Calculated properties

crystal  symmetry  theory  magnetic moment [μB per formula unit]
LaRh4As12  #204  r2SCAN  0.00